Task: estimate the HSE06 result for Ca₂RuRhO₆ (C2/m).
Answer: total magnetic moment per formula unit 3.0 μB

Q: What does r2SCAN give for Mg₂CdSeS₂ (Cmc2₁)?
A: The total magnetic moment per formula unit is 0.00 μB.

Task: estimate the r2SCAN result for FeZn₃ (Pm3̄m).
Answer: total magnetic moment per formula unit 2.25 μB

Task: estimate the r2SCAN result for Li₂Pd₂Sn (R3̄m).
Answer: total magnetic moment per formula unit 0.00 μB

Task: estimate the LDA result for VNb₂C (P6₃/mmc) (remark: not the ground state).
Answer: total magnetic moment per formula unit 0.00 μB

Q: What does PBE give for AgBiCr₂O₈ (I4̄)?
A: The total magnetic moment per formula unit is 0.00 μB.

Q: What does r2SCAN give for SrCa₂N₂ (P3̄m1)?
A: The total magnetic moment per formula unit is 0.00 μB.

Task: estimate the revTPSS result for BaScRhO₆ (P312) (remark: another spin order may be lower).
Answer: total magnetic moment per formula unit 1.99 μB

Q: What does PBEsol give for Fe₅Co₂Pd (R3m) (remark: another spin order may be lower)?
A: The total magnetic moment per formula unit is 16.95 μB.

Task: estimate the r2SCAN result for NaCdZnF₆ (P4₂nm).
Answer: total magnetic moment per formula unit 1.00 μB

Task: estimate the PBEsol result for Mn₂ZnGaGe₂ (Cmcm) (remark: another spin order may be lower).
Answer: total magnetic moment per formula unit 3.83 μB

Q: What does PBE give for TiH (Fm3̄m)?
A: The total magnetic moment per formula unit is 0.00 μB.

Q: What does r2SCAN give for La₂SnTe (C2/c)?
A: The total magnetic moment per formula unit is 0.00 μB.

Q: What does r2SCAN give for La₂AgGaO₆ (R3̄)?
A: The total magnetic moment per formula unit is 0.00 μB.

Task: estimate the rVV10 result for BaMn2Sb2 (I4/mmm) (remark: in its own antiferromagnetic order).
Answer: total magnetic moment per formula unit 0.00 μB

Task: estimate the PBE result for rock-salt NiO (remark: in its own antiferromagnetic order).
Answer: total magnetic moment per formula unit 0.00 μB